DFT results

When PtAu3In2 (space group C2/m) is calculated with r2SCAN, the unit cell volume (Z = 4) is 462.5 Å³.
When A15 SnZr₃ (space group Pm-3n, #223) is calculated with SevenNet-0 (machine-learned potential), the unit cell volume is 180.4 Å³, the number of formula units Z is 2 and the volume per atom is 22.55 Å³.
We ran optB88-vdW on MoNbO₈Ti₂ (space group C2/m, #12) and found that its unit cell volume (Z = 2) is 268.5 Å³.
When GeSi₂Sn (space group Cm, #8) is calculated with GFN1-xTB (tight binding), the unit cell volume is 592.8 Å³ and the number of formula units Z is 6.